Computed values

At the r2SCAN+U level, BaMnO2 (space group Pnma) shows a magnetization M of 0.00 μ_B/atom.
According to r2SCAN, tetragonal Pt8Te (space group I4/mmm) has a 450 nm reflectance of 67 %, a 550 nm reflectance of 69 %, a 633 nm reflectance of 72 % and a 650 nm reflectance of 73 %.
According to r2SCAN, rhombohedral PdCo2Ta (space group R-3m) has a formation energy per atom of -0.16 eV atom⁻¹.
At the r2SCAN level, cubic Au4Sr3Ba (space group Im-3m) shows a formation energy per atom of -0.76 eV atom⁻¹.
At the r2SCAN+rVV10 level, rhombohedral CoMnY2 (space group R3m) shows a shear elastic modulus of 20.8 GPa, a Young's modulus E of 55.4 GPa, a Poisson's ratio (μ) of 0.33, a density of 5.21 g/cm³, an incompressibility K of 53.4 GPa and a universal elastic anisotropy (AU) of 0.87.
At the r2SCAN shifted to the HSE06 gap level, orthorhombic TcUCd2O8 (space group Cmmm) shows a calculated optical absorption onset relative to Eg of 0.23 eV, a direct absorption edge (α = 10 μm⁻¹) of 3.29 eV, a direct optical absorption coefficient α at λ = 589 nm of 1.4 per μm and a limiting efficiency of a 0.5-micrometre-thick solar cell based on the direct absorption spectrum of 16.9 %.
According to r2SCAN, monoclinic bismuth niobate (BiNbO4) (space group C2/c) has an energy spacing of the two uppermost valence bands of 0.46 eV.
At the r2SCAN+rVV10 level, tetragonal Bi2O2Se(101) covered by hexagonal MnAs(10-11) shows a minimum distance across the interface d_min of 1.97 Å.
At the r2SCAN level, tetragonal SnTaSc (space group P4/nmm) (remark: elastically unstable) shows a stiffness matrix element C11 of 117 GPa, a stiffness matrix element C12 of 135 GPa, a stiffness matrix element C13 of 74.8 GPa, a stiffness matrix element C33 of 190 GPa, a stiffness matrix element C44 of 41.9 GPa and a stiffness matrix element C66 of 111 GPa.
According to r2SCAN, the monoclinic AlZnNi4(100) surface (space group C2/m) (7.6 Å thick film) has a surface energy σ of 2.24 J/m^2.
According to r2SCAN, monoclinic Al2GaLa2 (space group C2/m) has a nearest-neighbour Al–Al distance of 2.54 Å, a nearest-neighbour bond length d(Ga–Al) of 2.54 Å and a nearest-neighbour bond length d(La–Al) of 3.24 Å.
According to r2SCAN, monoclinic Pd2LaLi3 (space group C2/m) has a magnetization M of 0.00 μ_B/atom.